potassium platinum phosphide K2PtP2 in Cmcm / r2SCAN meta-GGA / cell volume (20 atoms) 545.4 Å³
Sc-Pd-Sn compound Sc2Pd2Sn in R-3m / r2SCAN+SOC / cell volume (hexagonal axes) 274.6 Å³ / number of atoms in the cell 15
zirconium aluminum gallium carbide Zr6AlGa2C3 in C2/m / r2SCAN meta-GGA / cell volume (Z = 2) 408.5 Å³
SnPb3 in Fm-3m / DFT (PBEsol) / cell volume 469.2 Å³ / number of formula units Z 4
potassium barium bismuth chloride KBaBiCl6 in Pc / r2SCAN+rVV10 / cell volume (Z = 2) 539.5 Å³
magnesium cadmium zinc selenide MgCdZnSe3 in Cm / r2SCAN+D3(BJ) / cell volume 305.0 Å³ / number of formula units Z 2
Fe-Co-Ni compound Fe4Co3Ni in P4/mmm / PET-OMat-S (machine-learned potential) / cell volume 91.78 Å³ / number of formula units Z 1 / volume per atom 11.47 Å³
monoclinic wolframite scandium niobate / HSE06 hybrid DFT / cell volume 138.7 Å³ / number of formula units Z 2
copper hafnium oxide CuHfO3 in R3c / r2SCAN meta-GGA / cell volume (hexagonal axes, Z = 6) 339.2 Å³ / volume per atom 11.31 Å³
ordered AlP0.25As0.75 in Pm / PET-OMAD-S (machine-learned potential) / cell volume 178.0 Å³ / number of atoms in the cell 8 / volume per atom 22.26 Å³
GeSb2S4 in R-3m / rVV10 / cell volume (hexagonal axes, Z = 3) 503.6 Å³
Hg2CdSTe2 in C222 / HISS / cell volume 336.4 Å³ / number of atoms in the cell 12 / volume per atom 28.04 Å³
vanadium pentoxide (V2O5) in Pna21 / r2SCAN meta-GGA / cell volume 409.1 Å³ / number of formula units Z 4
Ga2MgGeN4 in I-4 / PET-OMAD-S (machine-learned potential) / cell volume (Z = 2) 184.8 Å³
Al3InN3P in Cm / WC / cell volume (Z = 2) 245.0 Å³ / volume per atom 15.31 Å³
Ti5Co7 in P-3m1 / EAM (force field) / cell volume (12 atoms) 164.3 Å³
zinc-blende SiGe in F-43m / PET-OMat-S (machine-learned potential) / cell volume 175.6 Å³ / number of atoms in the cell 8 / volume per atom 21.95 Å³
MgGa2SiN4 in I-42m / optB86b-vdW / cell volume 178.1 Å³ / number of atoms in the cell 16 / volume per atom 11.13 Å³
Cs3As2Cl9 in Pnma / r2SCAN+rVV10 / cell volume (Z = 4) 1636 Å³ / volume per atom 29.22 Å³
scandium palladium telluride ScPd6Te in P4/mmm / r2SCAN meta-GGA / cell volume 129.5 Å³ / number of atoms in the cell 8
Hf-Zn compound HfZn3 in I4/mmm / DFT (PBEsol) / cell volume (Z = 2) 123.7 Å³
rubidium tungsten chloride Rb2WCl6 in I4/mmm / r2SCAN+rVV10 / cell volume (Z = 2) 485.3 Å³ / volume per atom 26.96 Å³
calcium iron boride Ca2Fe5B4 in Fmmm / r2SCAN meta-GGA / cell volume (Z = 4) 530.2 Å³ / volume per atom 12.05 Å³
Zr6AuGa in Pm-3 / BLYP / cell volume (Z = 1) 174.4 Å³